Simulation summary

When Rb2HfBr4I2 [C2/m] is calculated with r²SCAN, the volume of the unit cell is 686.8 Å³ and the number of formula units Z is 2.

When intermetallic Hf2TiRu [P4/mmm] is calculated with r²SCAN, the unit cell volume is 73.03 Å³ and the number of formula units Z is 1.

When PdPt2S6 [P-1] is calculated with HSE06+D3, the unit cell volume (9 atoms) is 164.1 Å³.

We ran PBEsol on monoclinic KO3Cl [P21/m] and found that its conventional cell volume is 172.5 Å³ and its number of atoms in the cell is 10.

When Sc5CN4 [I4/m] is calculated with PBEsol, the volume of the unit cell is 228.6 Å³ and the number of atoms in the cell is 20.

When intermetallic Hf4RhIn [P4/mmm] is calculated with PET-MAD-S 1.6 (machine-learned potential), the conventional cell volume is 122.1 Å³ and the number of atoms in the cell is 6.

When NaLi3ZrSe2S2 [Cmm2] is calculated with PET-MAD-S 1.6+D3(BJ) (machine-learned potential), the unit cell volume is 455.2 Å³, the number of atoms in the cell is 18 and the volume per atom is 25.29 Å³.

When platinum nickel palladium silicide (Pt4Ni4Pd3Si5) [Pm] is calculated with PET-OMat-S (machine-learned potential), the conventional cell volume is 224.9 Å³ and the number of atoms in the cell is 16.

When U2W [I4/mmm] is calculated with PBEsol, the volume of the unit cell (Z = 2) is 110.7 Å³.

When AgInSe2 (AISe) [P4/mmm] is calculated with PBEsol, the unit cell volume (Z = 1) is 86.89 Å³.

We ran PBEsol on calcium nickel silicide (Ca3NiSi6) [P-3m1] and found that its unit cell volume is 199.7 Å³, its number of atoms in the cell is 10 and its volume per atom is 19.97 Å³.

We ran r2SCAN+rVV10 on scandium cobalt nickel boride (Sc2CoNi5B4) [Cmmm] and found that its cell volume V is 244.3 Å³ and its number of atoms in the cell is 24.

When intermetallic MnRu3Ga2 [Cmmm] is calculated with r²SCAN, the cell volume is 161.0 Å³, the number of atoms in the cell is 12 and the volume per atom is 13.42 Å³.

We ran r2SCANh on silver bismuth indium oxide (AgBi12In19O48) [P1] and found that its unit cell volume is 1190 Å³ and its number of atoms in the cell is 80.

When intermetallic Ta5W [P4/mmm] is calculated with PBEsol, the conventional cell volume (Z = 1) is 103.7 Å³ and the volume per atom is 17.28 Å³.

We ran PBE on C14 TiMn2 and found that its unit cell volume (12 atoms) is 151.9 Å³.

We ran r²SCAN on intermetallic Hf2Pb [I4/mcm] and found that its volume of the unit cell (12 atoms) is 276.1 Å³ and its volume per atom is 23.01 Å³.

We ran PET-OMat-S (machine-learned potential) on vanadium oxide (V6O) [P-31m] and found that its unit cell volume is 110.4 Å³, its number of formula units Z is 1 and its volume per atom is 15.77 Å³.

When intermetallic HfCoGa5 [P4/mmm] is calculated with BEEF-vdW, the cell volume V is 114.4 Å³ and the number of formula units Z is 1.

When Sn2Pb4SiO8 [I-4m2] is calculated with r²SCAN, the unit cell volume is 584.5 Å³ and the number of formula units Z is 2.

When Sc2Co3Cu [R-3m] is calculated with r²SCAN, the unit cell volume (hexagonal axes, Z = 3) is 252.7 Å³.

When mercury tin bromide (Hg2SnBr6) [P-1] is calculated with r2SCAN+rVV10, the unit cell volume is 267.3 Å³, the number of formula units Z is 1 and the volume per atom is 29.70 Å³.

We ran PET-OMAD-S+D3(BJ) (machine-learned potential) on SO3 [P21/c] and found that its unit cell volume (16 atoms) is 212.9 Å³.

When nickel gallium hydride (Ni6Ga2H) [Fm-3m] is calculated with r²SCAN, the unit-cell volume is 361.4 Å³, the number of atoms in the cell is 36 and the volume per atom is 10.04 Å³.